{"formula": "Y2SbSe", "sg": "Pmmn", "xc": "r2SCAN meta-GGA", "cell volume [Å³]": 215.4, "number of formula units Z": 2}